Computed values

According to r²SCAN, Y₅In₃Al in P6₃/mcm has an energy above hull (E_hull) of 46 meV per atom, a cohesive energy Ec of 4.03 eV per atom, a D(EF) of 0.60 per eV per atom, an unrenormalized Sommerfeld coefficient γ0 of 12.69 mJ/(mol K²) and a ρ_calc of 5.54 g cm⁻³. According to r2SCAN+rVV10, Ba₂ZnAs₂ in Cmc2₁ has a molar heat capacity at constant volume at 50 K of 59.5 J/(mol K), a molar heat capacity at constant volume at 100 K of 99.0 J/(mol K), a molar heat capacity at constant volume at 200 K of 117.0 J/(mol K), a molar heat capacity at constant volume at 298 K of 121.0 J/(mol K), a molar heat capacity at constant volume at 600 K of 124.0 J/(mol K) and a molar heat capacity at constant volume at 1000 K of 124.5 J/(mol K). At the r²SCAN level, Sr₂CuAuAs₂ in P6̄m2 shows an energy above hull (E_hull) of 21 meV per atom, a cohesive energy Ec of 3.76 eV per atom, a D(EF) of 0.019 per eV per atom, an unrenormalized Sommerfeld coefficient γ0 of 0.30 mJ/(mol K²), a ρ_calc of 6.84 g cm⁻³ and a ΔEf with SOC of -0.988 eV per atom. According to r2SCAN+U, Ba3MnNb2O9 in P-3m1 has a molar heat capacity at constant volume at 50 K of 68 J/(mol K), a molar heat capacity at constant volume at 100 K of 160 J/(mol K), a molar heat capacity at constant volume at 200 K of 262 J/(mol K), a molar heat capacity at constant volume at 298 K of 309 J/(mol K), a molar heat capacity at constant volume at 600 K of 354 J/(mol K) and a molar heat capacity at constant volume at 1000 K of 366 J/(mol K). At the PBEsol+DMFT level, Ta₃MnFe₂ in P4/mmm shows an electronic specific heat coefficient of 37.488 mJ/(mol K²). According to r²SCAN, Pd2Au3Bi2 in P-1 has an energy above hull (E_hull) of 87 meV per atom, a cohesive energy Ec of 3.37 eV per atom, a D(EF) of 0.39 per eV per atom, an unrenormalized Sommerfeld coefficient γ0 of 6.44 mJ/(mol K²), a ρ_calc of 14.16 g cm⁻³ and a ΔEf with SOC of -0.031 eV per atom. According to r2SCAN+rVV10, Ba₂Al₂As₃ in C2/m has an energy above hull (E_hull) of 120 meV per atom, a cohesive energy Ec of 3.98 eV per atom, a D(EF) of 0.25 per eV per atom, an unrenormalized Sommerfeld coefficient γ0 of 4.06 mJ/(mol K²) and a ρ_calc of 4.75 g cm⁻³. At the r²SCAN level, YCoNiSi₂ in I4̄m2 shows an energy above hull (E_hull) of 0.0 meV per atom, a cohesive energy Ec of 5.39 eV per atom, a D(EF) of 0.38 per eV per atom, an unrenormalized Sommerfeld coefficient γ0 of 4.50 mJ/(mol K²) and a ρ_calc of 5.90 g cm⁻³. According to r2SCAN, harmonic, at constant volume, Sc5Ga2O2 in Imma has a CV(298 K) from r2SCAN harmonic phonons of 197.1 J/(mol K). At the r²SCAN level, SrRu₂C₂ in Fddd shows an energy above hull (E_hull) of 18 meV per atom, a cohesive energy Ec of 5.99 eV per atom, a D(EF) of 0.18 per eV per atom, an unrenormalized Sommerfeld coefficient γ0 of 2.05 mJ/(mol K²) and a ρ_calc of 7.42 g cm⁻³. According to r2SCAN+U, Ba2FeInO5 in Imma has a vib. entropy (50 K) of 22.5 J/(mol K), a vib. entropy (100 K) of 74.7 J/(mol K), a vib. entropy (200 K) of 168.3 J/(mol K), a vib. entropy (298 K) of 239.4 J/(mol K), a vib. entropy (600 K) of 381.6 J/(mol K) and a vib. entropy (1000 K) of 493.2 J/(mol K). According to r²SCAN, MgCrPt₆ in P4/mmm has an energy above hull (E_hull) of 0.0 meV per atom, a cohesive energy Ec of 5.39 eV per atom, a D(EF) of 1.15 per eV per atom, an unrenormalized Sommerfeld coefficient γ0 of 21.76 mJ/(mol K²), a ρ_calc of 17.28 g cm⁻³ and a ΔEf with SOC of -0.463 eV per atom. At the r2SCAN+U level, double perovskite La₂CuIrO₆ in P1̄ shows an energy above hull (E_hull) of 22 meV per atom, a D(EF) of 0.06 per eV per atom, an unrenormalized Sommerfeld coefficient γ0 of 1.5 mJ/(mol K²), a ρ_calc of 8.25 g cm⁻³ and a ΔEf with SOC of -2.393 eV per atom. According to r²SCAN, Ag₃In with 3 of 15 Ag atoms replaced by Cu and 1 of 5 In atoms by Sn has a volume change on formation from the elements of -6.06 %, an enthalpy of formation of 0.00162 eV/atom and an E_hull (compound itself excluded from the hull) of 0.044 eV/atom. According to r2SCAN, harmonic, MgZn₇Se₈ in F4̄3m has a phonon entropy at 298 K calculated with r2SCAN of 571 J/(mol K), an ω_max(Γ) (r2SCAN, no LO-TO splitting) of 311 1/cm, a max. imag. phonon freq. (r2SCAN, listed as negative, 0 if none) of 0 1/cm, a lowest optical phonon frequency ω_opt(Γ) in r2SCAN (< 0 if imaginary) of 54 1/cm, an avg. phonon freq. (DFT, r2SCAN) of 159 1/cm and a ZPVE (r²SCAN) of 29.5 meV per atom. At the r2SCAN+rVV10 level, SrCaSb in I4/mmm shows a vib. entropy (50 K) of 18.0 J/(mol K), a vib. entropy (100 K) of 51.3 J/(mol K), a vib. entropy (200 K) of 96.6 J/(mol K), a vib. entropy (298 K) of 125.1 J/(mol K), a vib. entropy (600 K) of 176.7 J/(mol K) and a vib. entropy (1000 K) of 214.8 J/(mol K). According to r2SCAN+U, quasi-harmonic to first order, at constant pressure, with the electrons' part, if any, Ni2Mn3O8 in C2/m has a Cp(300 K) from r2SCAN+U of 233 J/(mol K). According to r²SCAN, TaCo₂Cu in I4/mmm has an energy above hull (E_hull) of 35 meV per atom, a cohesive energy Ec of 5.39 eV per atom, a D(EF) of 0.53 per eV per atom, an unrenormalized Sommerfeld coefficient γ0 of 5.04 mJ/(mol K²), a ρ_calc of 11.98 g cm⁻³ and a ΔEf with SOC of -0.072 eV per atom. According to r2SCAN+DMFT at 600 K with a fixed double counting, BaNiZn₂ in Cmcm has a magnetic-ion contribution to the states at the poorer edge of the DMFT gap (0 if there is no gap or a wide band sets it) of 0.00 % and an electronic heat capacity coefficient by DMFT of 4.88 mJ/(mol K²). At the r²SCAN level, Nb5AlSn2 in I4/mcm shows an energy above hull (E_hull) of 0.0 meV per atom, a cohesive energy Ec of 5.57 eV per atom, a D(EF) of 0.57 per eV per atom, an unrenormalized Sommerfeld coefficient γ0 of 10.64 mJ/(mol K²), a ρ_calc of 8.19 g cm⁻³ and a ΔEf with SOC of -0.291 eV per atom. At the r2SCAN, harmonic, at constant volume level, Ti₂Os₄ZnSi in R3̄m (element: Zn) shows a CV(298 K) from r2SCAN harmonic phonons of 183.2 J/(mol K). At the a learned potential, quasi-harmonic to first order, at constant pressure, without any electrons' part, on a structure that the potential relaxed and DFT didn't level, Ru₃Ir₂ZnSi₄ in C2/m shows a MLIP-predicted specific heat at constant pressure at 300 K of 229 J/(mol K). According to r²SCAN, TbNiIn in P6̄2m has an energy above hull (E_hull) of 5 meV per atom, a D(EF) of 0.93 per eV per atom, an unrenormalized Sommerfeld coefficient γ0 of 6.57 mJ/(mol K²) and a ρ_calc of 9.20 g cm⁻³. At the PBEsol+DMFT level, the (100) surface of HfCoAs in Pnma (9.6 Å thick film) shows an electronic specific heat coefficient of 4.374 mJ/(mol K²). At the GGA-PBEsol level, Mg₄SiGe in R3̄m shows an entropy at 298.15 K of 165.42 J/(mol K). Measurements on CdF2 (Fm-3m) find a heat capacity of 66.99 J/(mol K) (fluorite, 295 K). According to a learned potential, harmonic, at constant volume, without any electrons' part, on a structure that the potential relaxed and DFT didn't, fluorite CdF2 in Fm-3m has a constant-volume heat capacity CV at 298 K (MLIP, harmonic approximation) of 66.6 J/(mol K). According to r2SCAN+rVV10, BaLa₄Sb₅ in Immm has an energy above hull (E_hull) of 75 meV per atom, a cohesive energy Ec of 4.70 eV per atom, a D(EF) of 0.56 per eV per atom, an unrenormalized Sommerfeld coefficient γ0 of 13.3 mJ/(mol K²), a ρ_calc of 5.96 g cm⁻³ and a ΔEf with SOC of -1.398 eV per atom. According to PBEsol+DMFT, TiW₂CrN₄ in P3m1 (9% unlike-species pairs, P3m1 ordering) has an electronic specific heat coefficient of 17.688 mJ/(mol K²). At the r²SCAN level, Ti3TaCo2 in P4/mmm shows an energy above hull (E_hull) of 27 meV per atom, a cohesive energy Ec of 5.49 eV per atom, a D(EF) of 0.74 per eV per atom, an unrenormalized Sommerfeld coefficient γ0 of 10.44 mJ/(mol K²), a ρ_calc of 8.30 g cm⁻³ and a ΔEf with SOC of -0.250 eV per atom. According to r²SCAN, CuMg₂AlSe₄ in I4̄2m has a vib. entropy (50 K) of 34.4 J/(mol K), a vib. entropy (100 K) of 94.4 J/(mol K), a vib. entropy (200 K) of 194.4 J/(mol K), a vib. entropy (298 K) of 264.0 J/(mol K), a vib. entropy (600 K) of 397.6 J/(mol K) and a vib. entropy (1000 K) of 498.4 J/(mol K). At the PBEsol+DMFT level, Co3PdNi in R3m shows an electronic specific heat coefficient of 72.65 mJ/(mol K²). At the r²SCAN level, Ni₂Pd₂Zn₃ in R3̄m shows an energy above hull (E_hull) of 103 meV per atom, a cohesive energy Ec of 3.44 eV per atom, a D(EF) of 0.49 per eV per atom, an unrenormalized Sommerfeld coefficient γ0 of 8.12 mJ/(mol K²) and a ρ_calc of 9.74 g cm⁻³.